DFT results

ordered Bi2Te2Se0.5S0.5 (P2/m, No. 10); SevenNet-0+D3(BJ) (machine-learned potential); E_form: -0.34 eV atom⁻¹
ZnIn2SnO6 (P-3m1); r2SCAN+rVV10; E_form: -1.67 eV atom⁻¹
Li2Si (R-3m, No. 166); r²SCAN; E_form: -0.23 eV atom⁻¹
VPtAl2 (P4/mmm, No. 123); r²SCAN; E_form: -0.73 eV atom⁻¹
TiFeSb (Pnma, No. 62); r²SCAN; E_form: -0.27 eV atom⁻¹
GaSb4P2As3 (R3m, No. 160); HSE06 (remark: doubtful: it includes the strain energy of another functional's geometry); E_form: 0.06 eV atom⁻¹
KGaSn (P63/mmc, No. 194); r2SCAN+D3(BJ); E_form: -0.28 eV atom⁻¹
W2O3(BO3)2 (R32, No. 155); r2SCAN+D4; E_form: -2.34 eV atom⁻¹